Simulation summary

Task: estimate the r²SCAN result for Ga2GeS (space group No. 122).
Answer: shear modulus of elasticity 38.4 GPa, modulus of elasticity in tension 96.2 GPa, Poisson's ratio (μ) 0.25, crystal density 4.59 g/cm³, incompressibility K 64.6 GPa and universal anisotropy index A^U 0.58

Task: estimate the r²SCAN result for Sc5CN4 (space group No. 87).
Answer: shear modulus of elasticity 139 GPa, modulus of elasticity in tension 338 GPa, Poisson's ratio (μ) 0.22, crystal density 4.17 g/cm³, incompressibility K 201 GPa and universal anisotropy index A^U 0.01

Task: estimate the r²SCAN result for V5MoSb2 (space group No. 115).
Answer: shear modulus of elasticity 98.9 GPa, modulus of elasticity in tension 254 GPa, Poisson's ratio (μ) 0.28, crystal density 8.21 g/cm³, incompressibility K 196 GPa and universal anisotropy index A^U 0.22

Task: estimate the r²SCAN result for CsLa2AgSe4 (space group No. 63).
Answer: shear modulus of elasticity 20 GPa and modulus of elasticity in tension 51 GPa

Task: estimate the r²SCAN result for Sr2Zn6Sn3 (space group P-62m).
Answer: shear modulus of elasticity 27.9 GPa, modulus of elasticity in tension 70.8 GPa, Poisson's ratio (μ) 0.27, crystal density 6.07 g/cm³, incompressibility K 50.5 GPa and universal anisotropy index A^U 0.83

Q: What does r²SCAN give for LaNiSn3 (space group No. 107)?
A: The shear modulus of elasticity is 25.8 GPa, the modulus of elasticity in tension is 69.3 GPa, the Poisson's ratio (μ) is 0.35, the crystal density is 7.64 g/cm³, the incompressibility K is 74.7 GPa and the universal anisotropy index A^U is 0.60.

Task: estimate the r²SCAN result for MnTiN2 (space group No. 13).
Answer: shear modulus of elasticity 99 GPa and modulus of elasticity in tension 253 GPa

Q: What does r²SCAN give for Nb2Mn2FeSi (space group No. 12)?
A: The shear modulus of elasticity is 121 GPa and the modulus of elasticity in tension is 298 GPa.

Task: estimate the r2SCAN+U result for Ca2NiO4 (space group No. 139).
Answer: shear modulus of elasticity 75.1 GPa, modulus of elasticity in tension 190 GPa, Poisson's ratio (μ) 0.27, crystal density 4.20 g/cm³, incompressibility K 135 GPa and universal anisotropy index A^U 0.13

Task: estimate the r²SCAN result for Mg3WO6 (space group No. 148).
Answer: shear modulus of elasticity 73.0 GPa, modulus of elasticity in tension 188 GPa, Poisson's ratio (μ) 0.29, crystal density 5.38 g/cm³, incompressibility K 146 GPa and universal anisotropy index A^U 0.58

Task: estimate the r²SCAN result for LiBa2Sn6 (space group No. 164).
Answer: shear modulus of elasticity 18 GPa and modulus of elasticity in tension 46 GPa

Task: estimate the r²SCAN result for Er2AlSi2 (space group No. 71).
Answer: shear modulus of elasticity 66.0 GPa, modulus of elasticity in tension 162 GPa, Poisson's ratio (μ) 0.22, crystal density 7.06 g/cm³, incompressibility K 96.8 GPa and universal anisotropy index A^U 0.29

Task: estimate the r2SCAN+rVV10 result for AuIn5Se8 (space group F-43m).
Answer: shear modulus of elasticity 15.8 GPa, modulus of elasticity in tension 43.8 GPa, Poisson's ratio (μ) 0.39, crystal density 6.39 g/cm³, incompressibility K 65.8 GPa and universal anisotropy index A^U 3.1

Task: estimate the r2SCAN+rVV10 result for C10H9BrO5 (space group No. 2).
Answer: shear modulus of elasticity 4.8 GPa, modulus of elasticity in tension 12.8 GPa, Poisson's ratio (μ) 0.34, crystal density 2.00 g/cm³, incompressibility K 12.6 GPa and universal anisotropy index A^U 5.0

Q: What does r2SCAN+rVV10 give for C24H42As2Br2Pd (space group No. 2)?
A: The shear modulus of elasticity is 4.8 GPa, the modulus of elasticity in tension is 12.7 GPa, the Poisson's ratio (μ) is 0.32, the crystal density is 1.86 g/cm³, the incompressibility K is 11.4 GPa and the universal anisotropy index A^U is 0.84.

Q: What does r²SCAN give for Pd6Zn2P (space group No. 189)?
A: The shear modulus of elasticity is 25.7 GPa, the modulus of elasticity in tension is 73.1 GPa, the Poisson's ratio (μ) is 0.42, the crystal density is 10.2 g/cm³, the incompressibility K is 151 GPa and the universal anisotropy index A^U is 18.

Task: estimate the r²SCAN result for titanium diantimonide (space group No. 140).
Answer: shear modulus of elasticity 55 GPa and modulus of elasticity in tension 137 GPa

Q: What does r²SCAN give for Sc3Cu2Au (space group No. 123)?
A: The shear modulus of elasticity is 44.2 GPa, the modulus of elasticity in tension is 116 GPa, the Poisson's ratio (μ) is 0.31, the crystal density is 7.15 g/cm³, the incompressibility K is 102 GPa and the universal anisotropy index A^U is 0.31.

Q: What does r²SCAN give for Y4GaS2 (space group No. 63)?
A: The shear modulus of elasticity is 40.6 GPa and the modulus of elasticity in tension is 104 GPa.

Q: What does r2SCAN+rVV10 give for U8NbMo2Tc (space group No. 47)?
A: The shear modulus of elasticity is 90 GPa and the modulus of elasticity in tension is 233 GPa.

Task: estimate the r2SCAN+U+rVV10 result for molybdenum(IV) oxide (space group No. 160).
Answer: shear modulus of elasticity 62.8 GPa, modulus of elasticity in tension 159 GPa, Poisson's ratio (μ) 0.26, crystal density 6.33 g/cm³, incompressibility K 54.8 GPa and universal anisotropy index A^U 13
In experiments on MoO2 (rutile-type), the density is 6.47 g/cm³.

Task: estimate the r²SCAN result for Y4Rh3Ag (space group No. 123).
Answer: shear modulus of elasticity 33.2 GPa, modulus of elasticity in tension 89.5 GPa, Poisson's ratio (μ) 0.35, crystal density 7.66 g/cm³, incompressibility K 99.4 GPa and universal anisotropy index A^U 0.15

Q: What does r2SCAN+U give for Fe5W(PO4)6 (space group No. 1)?
A: The shear modulus of elasticity is 44.8 GPa, the modulus of elasticity in tension is 121 GPa, the Poisson's ratio (μ) is 0.36, the crystal density is 3.87 g/cm³, the incompressibility K is 138 GPa and the universal anisotropy index A^U is 0.84.

Q: What does r2SCAN+rVV10 give for AgZn2InSe4 (space group P-3m1)?
A: The shear modulus of elasticity is 20 GPa and the modulus of elasticity in tension is 54 GPa.

Q: What does r²SCAN give for Sc4GaC2S (space group No. 187)?
A: The shear modulus of elasticity is 70.7 GPa, the modulus of elasticity in tension is 174 GPa, the Poisson's ratio (μ) is 0.23, the crystal density is 3.86 g/cm³, the incompressibility K is 107 GPa and the universal anisotropy index A^U is 0.22.

Q: What does r²SCAN give for spinel cadmium cobaltite?
A: The shear modulus of elasticity is 60 GPa and the modulus of elasticity in tension is 164 GPa.

Task: estimate the r²SCAN result for Co5B16 (space group No. 51).
Answer: shear modulus of elasticity 187 GPa, modulus of elasticity in tension 457 GPa, Poisson's ratio (μ) 0.22, crystal density 5.17 g/cm³, incompressibility K 275 GPa and universal anisotropy index A^U 0.15

Task: estimate the r²SCAN result for LaPtP (space group No. 194).
Answer: shear modulus of elasticity 49.3 GPa, modulus of elasticity in tension 131 GPa, Poisson's ratio (μ) 0.32, crystal density 9.52 g/cm³, incompressibility K 120 GPa and universal anisotropy index A^U 0.12

Task: estimate the r²SCAN result for Y4CuZn2Ga (space group No. 166).
Answer: shear modulus of elasticity 36.8 GPa, modulus of elasticity in tension 93.7 GPa, Poisson's ratio (μ) 0.27, crystal density 5.78 g/cm³, incompressibility K 68.5 GPa and universal anisotropy index A^U 0.38

Task: estimate the r²SCAN result for CaTiGe3 (space group No. 194).
Answer: shear modulus of elasticity 43.1 GPa, modulus of elasticity in tension 110 GPa, Poisson's ratio (μ) 0.28, crystal density 5.08 g/cm³, incompressibility K 80.8 GPa and universal anisotropy index A^U 0.07

Q: What does r²SCAN give for CaIr2 (space group No. 194)?
A: The shear modulus of elasticity is 79.1 GPa, the modulus of elasticity in tension is 208 GPa, the Poisson's ratio (μ) is 0.31, the crystal density is 13.3 g/cm³, the incompressibility K is 184 GPa and the universal anisotropy index A^U is 0.19.

Q: What does r²SCAN give for LiLa5Si4ON10 (space group No. 1)?
A: The shear modulus of elasticity is 77 GPa and the modulus of elasticity in tension is 196 GPa.